compound & symmetry & case & method & remark & result & experiment \\
\hline
tetragonal Sr$_{5}$TeSe$_{4}$ & I4/m & - & r2SCAN+rVV10 & - & Cv (T = 50 K) 113 J/(mol K); Cv (T = 100 K) 198 J/(mol K); Cv (T = 200 K) 235 J/(mol K); Cv (T = 298 K) 243 J/(mol K); Cv (T = 600 K) 248 J/(mol K); Cv (T = 1000 K) 249 J/(mol K) & - \\
HfTi2NiPd3As4 & Pm & - & r²SCAN & - & energy above the hull (EAH) 36 meV/atom; atomization energy per atom 4.78 eV per atom; DOS at the Fermi level 0.13 per eV per atom; bare Sommerfeld coefficient 3.5 mJ/(mol K²); mass density 8.65 g/cm3; formation energy with SOC -0.759 eV per atom & - \\
tetragonal NiInAs & P4/nmm & - & PBEsol+DMFT & - & Sommerfeld coefficient γ 3.534 mJ/(mol K²) & - \\
L12 Ni$_{3}$Ge & Pm$\bar{3}$m & - & r²SCAN & - & Cv (T = 50 K) 18.0 J/(mol K); Cv (T = 100 K) 55.2 J/(mol K); Cv (T = 200 K) 84.4 J/(mol K); Cv (T = 298 K) 92.4 J/(mol K); Cv (T = 600 K) 98.0 J/(mol K); Cv (T = 1000 K) 99.2 J/(mol K) & - \\
tetragonal Ti$_{4}$CuGa$_{5}$ & P4/m & - & r²SCAN & - & energy above the hull (EAH) 25 meV/atom; atomization energy per atom 4.13 eV per atom; DOS at the Fermi level 0.59 per eV per atom; bare Sommerfeld coefficient 13.9 mJ/(mol K²); mass density 6.65 g/cm3 & - \\
Hf4MnCu & P4/mmm & +1% uniaxial strain along [100], other dimensions held & PBEsol+DMFT & - & Sommerfeld coefficient γ 33.516 mJ/(mol K²) & - \\
orthorhombic LaYCu$_{10}$ & Pmmm & - & r²SCAN & - & energy above the hull (EAH) 0.0 meV/atom; atomization energy per atom 4.08 eV per atom; DOS at the Fermi level 0.52 per eV per atom; bare Sommerfeld coefficient 14.9 mJ/(mol K²); mass density 7.95 g/cm3 & - \\
In3GaAl2As6 & Pmm2 & - & GGA-PBEsol & - & lowest optical phonon frequency at Γ (imaginary shown as negative) 44.30 cm⁻¹; isotropically averaged linear thermal expansion coefficient (TEC) at 300 K 4.527 ppm/°C; macroscopic Grüneisen parameter at 300 K 0.564; C$_{p}$ at 300 K 278.8 J/(mol K); S(298.15 K) 416.3 J/(mol K) & - \\
8H hexagonal BaMnO$_{3}$ & - & - & r2SCAN+U & - & entropy of lattice vibrations at 50 K 9.0 J/(mol K); entropy of lattice vibrations at 100 K 29.0 J/(mol K); entropy of lattice vibrations at 200 K 70.0 J/(mol K); entropy of lattice vibrations at 298 K 105.0 J/(mol K); entropy of lattice vibrations at 600 K 181.0 J/(mol K); entropy of lattice vibrations at 1000 K 242.0 J/(mol K) & - \\
Al2CO & P-4m2 & - & r²SCAN & - & lowest optical phonon frequency at Γ (imaginary shown as negative) 309.9 cm⁻¹; isotropically averaged linear thermal expansion coefficient (TEC) at 300 K 5.146 ppm/°C; macroscopic Grüneisen parameter at 300 K 0.998; C$_{p}$ at 300 K 65.96 J/(mol K); S(298.15 K) 49.12 J/(mol K) & - \\
C11b Ti$_{2}$Pd & - & - & GGA-PBEsol & - & lowest optical phonon frequency at Γ (imaginary shown as negative) 158.3 cm⁻¹; isotropically averaged linear thermal expansion coefficient (TEC) at 300 K 9.525 ppm/°C; macroscopic Grüneisen parameter at 300 K 1.756; C$_{p}$ at 300 K 71.88 J/(mol K); S(298.15 K) 94.86 J/(mol K) & - \\
rhombohedral Y$_{8}$AsP$_{3}$S$_{4}$ & R$\bar{3}$m & - & r²SCAN & - & energy above the hull (EAH) 4 meV/atom; atomization energy per atom 5.74 eV per atom; DOS at the Fermi level 0.32 per eV per atom; bare Sommerfeld coefficient 12.0 mJ/(mol K²); mass density 4.69 g/cm3 & - \\
rhombohedral KRuO$_{3}$ & R$\bar{3}$m & - & PBEsol+DMFT & - & Sommerfeld coefficient γ 8.050 mJ/(mol K²) & - \\
amorphous tantalum aluminum oxide (Al/(Ta+Al) = 0.28) & - & - & r2SCAN+rVV10 & a learned potential made the glass & vibrational entropy (300 K) 2.30 k_B per atom; zero-point vibrational energy (ZPVE) 76.1 meV/atom & - \\
monoclinic Ta$_{2}$CoNi$_{6}$ & C2/m & - & r²SCAN & - & energy above the hull (EAH) 132 meV/atom; atomization energy per atom 5.57 eV per atom; DOS at the Fermi level 0.72 per eV per atom; bare Sommerfeld coefficient 15.21 mJ/(mol K²); mass density 11.97 g/cm3; formation energy with SOC -0.176 eV per atom & - \\
rhombohedral Ca$_{2}$Pd$_{6}$Si & R$\bar{3}$m & - & r²SCAN & - & energy above the hull (EAH) 0.0 meV/atom; atomization energy per atom 4.49 eV per atom; DOS at the Fermi level 0.20 per eV per atom; bare Sommerfeld coefficient 4.32 mJ/(mol K²); mass density 7.89 g/cm3 & - \\
tetragonal Ba$_{2}$Zn$_{4}$SnSi$_{3}$ & P$\bar{4}$m2 & - & r²SCAN & - & energy above the hull (EAH) 45 meV/atom; atomization energy per atom 3.06 eV per atom; DOS at the Fermi level 0.15 per eV per atom; bare Sommerfeld coefficient 3.6 mJ/(mol K²); mass density 5.65 g/cm3; formation energy with SOC -0.337 eV per atom & - \\
orthorhombic Nb$_{2}$TaMo$_{3}$ & Cmm2 & - & PBEsol+DMFT & - & Sommerfeld coefficient γ 10.524 mJ/(mol K²) & - \\
HfPd6Al5 & Immm & - & r²SCAN & - & energy above the hull (EAH) 63 meV/atom; atomization energy per atom 4.91 eV per atom; DOS at the Fermi level 0.36 per eV per atom; bare Sommerfeld coefficient 10.3 mJ/(mol K²); mass density 8.81 g/cm3; formation energy with SOC -0.832 eV per atom & - \\
monoclinic Rh$_{2}$Te$_{2}$IBr & Cm & - & r2SCAN+rVV10 & - & entropy of lattice vibrations at 50 K 31.2 J/(mol K); entropy of lattice vibrations at 100 K 88.2 J/(mol K); entropy of lattice vibrations at 200 K 174.0 J/(mol K); entropy of lattice vibrations at 298 K 229.8 J/(mol K); entropy of lattice vibrations at 600 K 332.4 J/(mol K); entropy of lattice vibrations at 1000 K 408.0 J/(mol K) & - \\
Er4Co3Ga16 & P4/mmm & - & r²SCAN & - & energy above the hull (EAH) 0.0 meV/atom; DOS at the Fermi level 0.16 per eV per atom; bare Sommerfeld coefficient 9.0 mJ/(mol K²); mass density 8.44 g/cm3 & - \\
monoclinic Hf$_{2}$Zr$_{3}$Ni$_{2}$ & C2/m & - & r²SCAN & - & energy above the hull (EAH) 48 meV/atom; atomization energy per atom 5.82 eV per atom; DOS at the Fermi level 0.96 per eV per atom; bare Sommerfeld coefficient 15.82 mJ/(mol K²); mass density 9.20 g/cm3; formation energy with SOC -0.241 eV per atom & - \\
chalcopyrite CdSnAs$_{2}$ & I$\bar{4}$2d & - & r2SCAN+rVV10 & - & Cv (T = 50 K) 38.8 J/(mol K); Cv (T = 100 K) 69.2 J/(mol K); Cv (T = 200 K) 90.0 J/(mol K); Cv (T = 298 K) 95.2 J/(mol K); Cv (T = 600 K) 98.4 J/(mol K); Cv (T = 1000 K) 99.2 J/(mol K) & heat capacity 97.6 J/(mol K) \\
a-Te-Ge-Sn (22 at.% Ge and 12 at.% Sn, balance Te) & - & - & r2SCAN+rVV10 & a learned potential made the glass & vibrational entropy (300 K) 5.86 k_B per atom; zero-point vibrational energy (ZPVE) 18.6 meV/atom & - \\